When monoclinic CuNiMnTe3 (P21/m) is calculated with r2SCAN+rVV10, the states at Fermi level with spin-orbit coupling is 0.44 per eV per atom.